Simulation summary

| compound | symmetry | theory | remark | result |
|---|---|---|---|---|
| TiHfO₄ | I4̄m2, no. 119 | DFT (LDA) | - | conventional cell volume (12 atoms) 148.0 Å³ |
| GaZnAu₂La | F222, no. 22 | DFT-r2SCAN | - | conventional cell volume 420.3 Å³; number of atoms in the cell 20 |
| AgBaAs | P6₃/mmc, no. 194 | DFT-r2SCAN | - | conventional cell volume (Z = 2) 166.8 Å³ |
| CuCo₉WNb | R3m, no. 160 | DFT-PBEsol | - | conventional cell volume (hexagonal axes, Z = 3) 404.6 Å³; volume per atom 11.24 Å³ |
| hcp Rb | - | PBEsol+D3(BJ) | - | conventional cell volume (2 atoms) 158.7 Å³ |
| CuGd₂RbSe₄ | Cmcm, no. 63 | r2SCAN+rVV10 | - | conventional cell volume (32 atoms) 846.1 Å³; volume per atom 26.44 Å³ |
| Ga₂NiEu | Cmcm, no. 63 | DFT-r2SCAN | - | conventional cell volume (16 atoms) 301.3 Å³ |
| OsMg₂TlO₆ | C2, no. 5 | PBE0 | - | conventional cell volume 475.2 Å³; number of formula units Z 4; volume per atom 11.88 Å³ |
| RuGa₅O₄ | C2/m, no. 12 | DFT-r2SCAN | - | conventional cell volume (160 atoms) 1936 Å³ |
| AlInAg₂O₄ | P1, no. 1 | DFT (LDA) | - | conventional cell volume 298.2 Å³; number of atoms in the cell 24; volume per atom 12.42 Å³ |
| NaScGe2O6 | C2/c | DFT-PBE | - | conventional cell volume 518.8 Å³; number of formula units Z 4 |
| anosovite-type Ta₃N₅ | - | r2SCANh | - | conventional cell volume 407.0 Å³; number of atoms in the cell 32 |
| BeMgCd₄S₂Se₄ | Cm, no. 8 | r2SCAN+rVV10 | - | conventional cell volume (Z = 2) 594.9 Å³ |
| Zr₂Rb₂O₅ | P4/mmm, no. 123 | SevenNet-0 (machine-learned potential) | - | conventional cell volume (Z = 1) 157.0 Å³; volume per atom 17.44 Å³ |
| SnMg₄SiO₈ | F4̄3m, no. 216 | PBE+D3(BJ) | - | conventional cell volume 587.4 Å³; number of atoms in the cell 56 |
| CS2 | P42/mnm | optB86b-vdW | - | conventional cell volume 156.0 Å³; number of formula units Z 2; volume per atom 25.99 Å³ |
| RuNd₂LiO₆ | P2₁/c, no. 14 | DFT-r2SCAN | - | conventional cell volume (Z = 2) 240.0 Å³; volume per atom 12.00 Å³ |
| Sc2B3N5 | P21 | DFT-r2SCAN | - | conventional cell volume (20 atoms) 196.2 Å³; volume per atom 9.810 Å³ |
| PbO | Pmn2₁, no. 31 | rev-vdW-DF2 | - | conventional cell volume 76.30 Å³; number of formula units Z 2 |
| TcScB₂ | Amm2, no. 38 | DFT-PBE | - | conventional cell volume 88.00 Å³; number of formula units Z 2 |
| AlInZnZr | Pmmm, no. 47 | HSE12s | - | conventional cell volume 74.01 Å³; number of formula units Z 1; volume per atom 18.50 Å³ |
| Pt₆Ag₃Ni₂Co | Pm, no. 6 | DFT-r2SCAN | doubtful | conventional cell volume (12 atoms) 179.2 Å³ |
| TaTiCN | R3m, no. 160 | DFT-r2SCAN | - | conventional cell volume (hexagonal axes, Z = 6) 248.6 Å³; volume per atom 10.36 Å³ |
| 33R-SiC | - | DFT-PBE | - | conventional cell volume (hexagonal axes, 66 atoms) 692.9 Å³; volume per atom 10.50 Å³ |
| Cu₅Ni | C2/m, no. 12 | MACE-MPA-0 (machine-learned potential) | - | conventional cell volume 141.7 Å³; number of atoms in the cell 12 |
| InBPAs | Pmm2 | PET-OMat-S (machine-learned potential) | - | conventional cell volume (Z = 1) 77.22 Å³ |
| SnMo₆Ge | P4/mmm, no. 123 | DFT-HSE06 | - | conventional cell volume 125.8 Å³; number of formula units Z 1 |
| ZrCu₁₆La₇O₃₂ | P1, no. 1 | r2SCAN+U | - | conventional cell volume 660.8 Å³; number of formula units Z 1; volume per atom 11.80 Å³ |
| Al₂Ga₃InN₆ | C2, no. 5 | DFT-PBEsol | - | conventional cell volume (24 atoms) 279.8 Å³ |
| SnGeO₄ | Cmmm, no. 65 | DFT-PBEsol | - | conventional cell volume 129.5 Å³; number of atoms in the cell 12 |
| AlZrC₂ | P4/mmm, no. 123 | r2SCAN+rVV10 | - | conventional cell volume 46.61 Å³; number of atoms in the cell 4 |
| post-perovskite MgGeO₃ | Cmcm, no. 63 | DFT-HSE06 | - | conventional cell volume (Z = 4) 181.3 Å³; volume per atom 9.066 Å³ |